r2SCAN+rVV10 gives BaMgS2 (barium magnesium sulfide) (space group Pnma) a G of 29 GPa and a Young's modulus E of 75 GPa.

r²SCAN predicts that Ga5O14SiY3 (space group P3) has a G of 37.8 GPa, a Young's modulus E of 104 GPa, a transverse contraction ratio of 0.38, a crystallographic density Dx of 5.27 g/cm^3, a bulk modulus (K) of 143 GPa and a universal anisotropy factor AU of 2.5.

r²SCAN predicts that PuOsB4 (plutonium osmium boride) (space group Pbam) has a G of 200 GPa, a Young's modulus E of 470 GPa, a transverse contraction ratio of 0.18, a crystallographic density Dx of 12.8 g/cm^3, a bulk modulus (K) of 243 GPa and a universal anisotropy factor AU of 0.06.

r²SCAN predicts that ScMgPd6 intermetallic (space group P4/mmm) has a G of 49.4 GPa, a Young's modulus E of 133 GPa, a transverse contraction ratio of 0.35, a crystallographic density Dx of 9.51 g/cm^3, a bulk modulus (K) of 150 GPa and a universal anisotropy factor AU of 1.8.

r²SCAN gives HoCuS2 (holmium copper sulfide) (space group Pnma) a G of 33.9 GPa, a Young's modulus E of 89.0 GPa, a transverse contraction ratio of 0.31, a crystallographic density Dx of 5.96 g/cm^3, a bulk modulus (K) of 79.5 GPa and a universal anisotropy factor AU of 0.34.

r²SCAN gives Sr3Al2ZrO8 (strontium aluminum zirconium oxide) (space group P-3m1) a G of 58.9 GPa, a Young's modulus E of 150 GPa, a transverse contraction ratio of 0.28, a crystallographic density Dx of 4.56 g/cm^3, a bulk modulus (K) of 113 GPa and a universal anisotropy factor AU of 0.39.

r²SCAN gives ZrGa3 intermetallic (space group I4/mmm) a G of 82.4 GPa, a Young's modulus E of 198 GPa, a transverse contraction ratio of 0.20, a crystallographic density Dx of 7.25 g/cm^3, a bulk modulus (K) of 109 GPa and a universal anisotropy factor AU of 0.41.

r²SCAN gives MoFe2GaN (molybdenum iron gallium nitride) (space group P4/mmm) a G of 110 GPa, a Young's modulus E of 281 GPa, a transverse contraction ratio of 0.28, a crystallographic density Dx of 8.16 g/cm^3, a bulk modulus (K) of 212 GPa and a universal anisotropy factor AU of 0.48.

r²SCAN gives BaAuZn3 intermetallic (space group I4mm) a G of 11.7 GPa, a Young's modulus E of 32.8 GPa, a transverse contraction ratio of 0.40, a crystallographic density Dx of 7.94 g/cm^3, a bulk modulus (K) of 56.2 GPa and a universal anisotropy factor AU of 4.2.

r2SCAN+rVV10 predicts that K3BiTe3 (potassium bismuth telluride) (space group P213) has a G of 7.7 GPa, a Young's modulus E of 19.3 GPa, a transverse contraction ratio of 0.26, a crystallographic density Dx of 4.34 g/cm^3, a bulk modulus (K) of 13.4 GPa and a universal anisotropy factor AU of 0.08.

r²SCAN gives As2K3LaO8 (space group P21) a G of 24.8 GPa, a Young's modulus E of 63.7 GPa, a transverse contraction ratio of 0.29, a crystallographic density Dx of 3.98 g/cm^3, a bulk modulus (K) of 48.2 GPa and a universal anisotropy factor AU of 0.35.

r²SCAN predicts that Ta4Nb4Pt intermetallic (space group I4/mmm) has a G of 70.5 GPa, a Young's modulus E of 190 GPa, a transverse contraction ratio of 0.35, a crystallographic density Dx of 13.5 g/cm^3, a bulk modulus (K) of 206 GPa and a universal anisotropy factor AU of 0.03.

r²SCAN gives LaMgAgSi2 (lanthanum magnesium silver silicide) (space group I-4m2) a G of 48.3 GPa, a Young's modulus E of 121 GPa, a transverse contraction ratio of 0.25, a crystallographic density Dx of 5.32 g/cm^3, a bulk modulus (K) of 80.8 GPa and a universal anisotropy factor AU of 0.12.

r²SCAN predicts that A15 IrV3 (space group Pm-3n) has a G of 135 GPa and a Young's modulus E of 344 GPa.

r²SCAN gives Sr4BiO7 (strontium bismuth oxide) (space group P21) a G of 41 GPa and a Young's modulus E of 106 GPa.

r²SCAN predicts that Sc2Pd5Au intermetallic (space group Pbam) has a G of 74.4 GPa, a Young's modulus E of 193 GPa, a transverse contraction ratio of 0.30, a crystallographic density Dx of 10.7 g/cm^3, a bulk modulus (K) of 161 GPa and a universal anisotropy factor AU of 0.31.